Calculated properties

Ta<sub>4</sub>Ni<sub>3</sub>PtB<sub>4</sub> (Pm, #6), double counting: fixed, bands: r2scan, kelvin: 600 by r2SCAN+DMFT at 600 K with a fixed double counting -> magnetic-ion contribution to the states at the poorer edge of the DMFT gap (0 if there is no gap or a wide band sets it) 0.00 %, electronic heat capacity coefficient by DMFT 2 mJ/(mol K²)
TaCoNi2 (Amm2) by r2SCAN+DMFT at 600 K with a fixed double counting -> magnetic-ion contribution to the states at the poorer edge of the DMFT gap (0 if there is no gap or a wide band sets it) 0.00 %, electronic heat capacity coefficient by DMFT 3.48 mJ/(mol K²)
YNbGe (P4/nmm, #129) by r2SCAN, harmonic -> upper-to-lower edge frequency ratio of the lowest phonon band gap (r2SCAN, 1 if no gap) 1, ZPVE (r²SCAN) 31.1 meV atom⁻¹, harmonic vibrational entropy at 298 K from r2SCAN 96.9 J/(mol K)
Ti2RhIr (Cmcm) by r²SCAN -> energy above the ground-state hull 0.0 meV atom⁻¹, E<sub>coh</sub> 6.38 eV/atom, density of states at the Fermi level 0.42 per eV per atom, band value of the electronic specific heat coefficient 3.92 mJ/(mol K²), ρ<sub>calc</sub> 10.64 g cm⁻³, formation enthalpy with spin-orbit coupling -0.891 eV/atom
SrPtAl<sub>2</sub>Ge (I4mm, #107) by r²SCAN -> energy above the ground-state hull 0.0 meV atom⁻¹, E<sub>coh</sub> 4.58 eV/atom, density of states at the Fermi level 0.29 per eV per atom, band value of the electronic specific heat coefficient 3.40 mJ/(mol K²), ρ<sub>calc</sub> 6.75 g cm⁻³, formation enthalpy with spin-orbit coupling -0.868 eV/atom
Sr<sub>3</sub>Pd<sub>3</sub>In (Cmcm, #63) by r²SCAN -> energy above the ground-state hull 26 meV atom⁻¹, E<sub>coh</sub> 3.52 eV/atom, density of states at the Fermi level 0.52 per eV per atom, band value of the electronic specific heat coefficient 8.68 mJ/(mol K²), ρ<sub>calc</sub> 6.25 g cm⁻³
Ti<sub>3</sub>Au (P4/mmm, #123), biaxially strained by -1% in the (001) plane by PBEsol+DMFT -> Sommerfeld coefficient γ 15.404 mJ/(mol K²)
ZnRh<sub>2</sub>Ga (Fm-3m, #225) by PBEsol+DMFT -> Sommerfeld coefficient γ 2.968 mJ/(mol K²)